formula	symmetry	case	method	remark	result	expt.
orthorhombic YScIn2N4 (yttrium scandium indium nitride)	Pmm2, orthorhombic	-	GW (G0W0 from HSE06)	-	computed smallest direct gap 2.638 eV	-
orthorhombic MgTe2O5	Pbcn, orthorhombic	p-type conduction	HSE06+SOC	-	peak thermoelectric power factor per relaxation time at 300 K 4.4 ×10¹⁰ W/(m K² s); peak thermoelectric power factor per relaxation time at 600 K 12 ×10¹⁰ W/(m K² s); peak thermoelectric power factor per relaxation time at 900 K 20 ×10¹⁰ W/(m K² s)	-
V5W4Pd	P4/mmm	-	r²SCAN	-	principal component of the electric field gradient at the palladium site -4.61 ×10²¹ V/m²; asymmetry parameter η of the Pd EFG tensor 0.00; absolute value of the nuclear quadrupole coupling constant of palladium 73.6 MHz; highest pure quadrupole resonance frequency of palladium 22.1 MHz	-
tetragonal Ti4WIr3 intermetallic	I4/mmm, tetragonal	(103) slab	r²SCAN	-	electron work function 3.76 eV	-
tetragonal Zr2NiCu3Si4 (zirconium nickel copper silicide)	P-4m2, tetragonal	-	r²SCAN	-	elastic constant C11 259 GPa; elastic constant C12 96.1 GPa; elastic constant C13 124 GPa; elastic constant C33 266 GPa; elastic constant C44 98.2 GPa; elastic constant C66 96.5 GPa	-
rhombohedral GeTe(11-20) on trigonal CaSb2O6(10-11)	-	-	r2SCAN+rVV10	-	work of separation 0.51 J m-2; minimum atom–atom distance between film and substrate 1.81 angstrom; interfacial dipole -0.73 eV	-
trigonal MoGaGe (molybdenum gallium germanide)	P3212, trigonal	-	r²SCAN	-	density of electronic states at ε_F 0.62 per eV per atom	-
tetragonal FeRhIr2 intermetallic	I-4m2, tetragonal	-	r²SCAN	-	rigidity modulus 156 GPa; tensile modulus 396 GPa; Poisson ratio (ν) 0.27; mass density 16.5 g/cc; bulk modulus B 290 GPa; elastic anisotropy (universal index) 0.58	-
orthorhombic Cu2SiO3	Cmc21, orthorhombic	+1.6% equibiaxial strain in (100), other strain components zero	HSE06+D3(BJ)	-	frequency of the lowest Γ-point optical mode (negative values denote imaginary frequencies) 59.85 cm⁻¹	-
Sm2O3	C2/m	on the r2SCAN structure	G0W0 from PBE	4f levels left out	computed smallest direct gap 5.82 eV	Sm2O3 (B-form, C2/m): optical gap = 5.04 eV (film, 298 K, UV absorption edge)
rhombohedral RbCuC2O6	R-3, rhombohedral	-	r²SCAN	-	atomic volume 12.8 Å³ per atom	-
C8H6N6NiZn	C2/c	-	r2SCAN+rVV10	-	ΔH_f 0.08 eV/atom	-
wolframite-type TaScO4	P2/c, monoclinic	-	MPB, on r2SCAN with the gap of HSE06	-	shortest anomalous-dispersion wavelength λ_min of a waveguide 565 nm	-
triclinic CuSeO4	P-1, triclinic	calculated at 300 K	r²SCAN	-	C_V per unit volume 2.19 MJ/(m³ K)	-
monoclinic WIn31Te16S32	Cm, monoclinic	-	r2SCAN+rVV10	the magnetic order is undecided	net spin moment 0.04 μ_B/atom	-
orthorhombic Si2CGe	Pmm2, orthorhombic	uniaxial strain ε = -0.75% along [010]	PET-MAD-S 1.6 (machine-learned potential)	-	strain energy 0.455 meV atom⁻¹; longitudinal stress in uniaxial tension (+) or compression (−) -1.256 GPa	-